First-principles data

MnInGaO4 in Imma, at 600 K
functional: r2SCAN+U
frequency at which the normalised accumulated lattice thermal conductivity for 100 nm crystallites reaches 50%: 82 cm^-1
frequency at which the normalised accumulated lattice thermal conductivity for 100 nm crystallites reaches 90%: 234 cm^-1

Pd6Sn2Te in P-62m
functional: r²SCAN
Bader volume averaged over Pd sites: 17.3 Å³
Bader volume averaged over Sn sites: 16.7 Å³
Bader volume averaged over Te sites: 18.9 Å³

CaFeIr in Imma
functional: r²SCAN
C11: 162 GPa
C12: 69.8 GPa
C13: 96.6 GPa
C22: 214 GPa
C23: 88.3 GPa
C33: 190 GPa

Pt3Cr in P63/mmc, 90° spiral magnetic order
functional: GGA-PBEsol
highest spin magnetic moment among all atomic sites: 2.515 Bohr magnetons
observed: Pt3Cr (Pm-3m): ordered moment = 2.22 μB (for Cr, 300 K, ordered alloy)

InZn5Ba5(0001) in P-6m2
functional: r²SCAN
ΔE_H* (r2SCAN): -0.32 eV
ΔE_ads(NH2) at the r²SCAN level: -0.93 eV
atomic hydrogen adsorption energy minus NH2 adsorption energy from the r²SCAN meta-GGA: 0.60 eV

14H-carborundum in P3m1
functional: r²SCAN
rate of change of the band gap with pressure: -0.6 meV/GPa
calculated band-gap deformation potential dE_g/d ln V: 0.14 eV
calculated volume deformation potential of the minimum direct band gap: -0.08 eV
bulk modulus B: 228 GPa
observed: SiC (3C, F-43m): pressure slope of the gap = -3.4 meV/GPa (from re-analysis of measured pressure data); SiC (β (cubic), F-43m): bulk modulus = 224 GPa

Al2InSb3 in Cc, 121Sb Mössbauer spectroscopy
functional: r2SCAN+rVV10
⟨δ⟩ relative to InSb: 1.14 mm/s

C4H8BNaO4 in C2/c, electrons
functional: HSE06 + SOC
Seebeck coefficient (1e+18 cm⁻³ doping, 300 K): -574 μV K⁻¹
Seebeck coefficient (1e+19 cm⁻³ doping, 300 K): -376 μV K⁻¹
Seebeck coefficient (1e+20 cm⁻³ doping, 300 K): -184 μV K⁻¹
Seebeck coefficient (1e+21 cm⁻³ doping, 300 K): -50 μV K⁻¹

In2CaTe4 in I422, (001)-plane biaxial strain: -4.5%
functional: revTPSS
mh* (harmonic average over directions): 0.400 m₀

SrB4S7 in Pmn21
functional: r²SCAN
root-mean-square displacement of Sr along one axis at 298 K: 0.116 Å
root-mean-square displacement of B along one axis at 298 K: 0.077 Å
root-mean-square displacement of S along one axis at 298 K: 0.077 Å

NbSe (niobium monoselenide) in P-6m2
functional: MS2
mean density of states in a window of roughly ±0.4 eV centred on EF: 0.686 states/eV per atom

Ta3LiO8 in C2/c, N substitutional on O (NO), frac. coords [0.12, 0.2, 0.6], Wyckoff symbol 8f
functional: HSE
(2+/3+) triple donor level above the valence band: 1.67 eV
(2+/3+) triple donor level below the conduction band: 3.27 eV

AuCoSc2 in P4/mmm
functional: r²SCAN
plasma frequency ωp: 4.79 eV
root mean square (RMS) electron velocity on the Fermi surface: 5.83 ×10⁵ m/s
electrical resistivity times electron MFP: 13.4 ×10⁻¹⁶ Ω m²
minimum plasma frequency: 4.52 eV
maximum plasma frequency: 5.27 eV
figure of merit ρλ along the optimal transport axis: 10.8 ×10⁻¹⁶ Ω m²

ScAgP2S6 in P-31c, neutral vacant S site (VS), S-rich conditions
functional: r2SCAN+rVV10
E_f (unrelaxed): 2.06 eV
change in total magnetic moment: 0.0 Bohr magnetons

tetragonal tin(II) oxide, K substitutional on Sn adjacent to the H interstitial (K(Sn)–H(i))
functional: HSE
binding energy (energy cost of separating the pair) for (K(Sn)–H(i))⁰ from K(Sn)⁻ + H(i)⁺: 0.58 eV

AlB2P3 in P3m1, Si substituting for B (site 4 of 4), 25% Si
functional: GGA-PBEsol
mean density of states in a window of roughly ±0.4 eV centred on EF: 0.218 states/eV per atom

ZnCdTe2 in P-4m2, interstitial Te (Te(i))
functional: r2SCAN+rVV10 with HSE06 band edges
zero-phonon line (ZPL) for electron capture at q = +1: 1.58 eV
relaxation energy E_rel (electron capture, initial charge +1): 0.16 eV
average phonon energy for electron capture in charge state +1: 18 meV
S (Huang–Rhys, lower bound) for e⁻ capture at q = +1: 9.1
classical activation energy for non-radiative electron capture by a centre of charge +1: 3.16 eV
peak emission energy Eem for electron capture at charge +1 (if radiative): 1.42 eV

AlRhNiMg in F-43m
functional: r²SCAN
partial DOS of Ni 3d states at EF per eV and Ni atom: 0.64
partial DOS of Rh 4d states at EF per eV and Rh atom: 0.47
partial DOS of Al 3p states at EF per eV and Al atom: 0.38

AlSr3Sb3 in Cmce, Al antisite on the Sb site (AlSb), frac. coords [0, 0.21, 0.39], Wyckoff symbol 8f
functional: r2SCAN+rVV10 with HSE06 band edges
zero-phonon line (ZPL) for electron capture at q = 0: 0.55 eV
relaxation energy E_rel (electron capture, initial charge 0): 0.28 eV
average phonon energy for electron capture in charge state 0: 18 meV
S (Huang–Rhys, lower bound) for e⁻ capture at q = 0: 15.9
classical activation energy for non-radiative electron capture by a centre of charge 0: 0.07 eV

KCsPo in Pnma
functional: r2SCAN+rVV10
hull distance: 0.0 meV atom⁻¹
cohesion energy: 2.52 eV atom⁻¹
ρ: 4.44 g/cm^3
formation energy with SOC: -1.072 eV atom⁻¹

InIr2Ca2Ge3 in Cm
functional: r²SCAN
bulk modulus K: 78 GPa

CsCl-type RhMg in Pm-3m
functional: r²SCAN
electrical resistivity of a square nanowire 8 nm wide at 300 K (r2SCAN): 12.3 μΩ cm

stannite copper iron tin sulphide, at a temperature of 300 K
functional: r²SCAN
median mean free path of heat-carrying phonons: 160 nm
median vg (heat carriers): 2.4 km/s
median lifetime of heat-carrying phonons: 66 ps

GaCuNi2 in I4/mmm
functional: LDA
mean density of states in a window of roughly ±0.2 eV centred on EF: 0.329 states/eV per atom
average electron speed at the Fermi level: 6.921 10⁵ m/s

Dy2TiO5 in Pnma
functional: HSE
ε_inf: 3.91
optical refractive index: 1.98
linear birefringence: 0.022
below-bandgap Fresnel reflectance: 0.108
electronic polarizability: 12.6 Å³ per formula unit

pyrite-type tin(IV) oxide, free carriers (electrons)
functional: r2SCAN + SOC
Seebeck coefficient (1e+18 cm⁻³ doping, 300 K): -274 μV K⁻¹
Seebeck coefficient (1e+19 cm⁻³ doping, 300 K): -107 μV K⁻¹
Seebeck coefficient (1e+20 cm⁻³ doping, 300 K): -28 μV K⁻¹

Ge2H6O2Te in Cmcm
functional: HSE06+D3
calculated band gap: 3.6 eV

VMn2I6 in C2/m
functional: r2SCAN+U+rVV10
b-axis hole mass mh,b: 0.57 m₀
effective mass of holes at an angle of 22° to [101]: 1.9 m₀

CePuCl6 in P-6
functional: r2SCAN+U
Ce magnetic moment: 0.99 Bohr magnetons
Pu magnetic moment: 4.79 Bohr magnetons

Rb4U3Si4O17 in C2/m
functional: r2SCAN+U
Vzz at the Si nucleus: 1.97 ×10²¹ V/m²
Si quadrupolar asymmetry parameter ηQ: 0.51

Cr3VAl4 in P4/mmm
functional: PBEsol+SOC
magnetic moment: 1.1 μB per atom

TiPd4Pt in Cmmm
functional: r²SCAN
density of states at the Fermi level with spin-orbit coupling: 0.50 per eV per atom